First-principles data

orthorhombic ScInTe3 (Cmc21) by rev-vdW-DF2 => calculated band gap of the free-standing monolayer 0.40 eV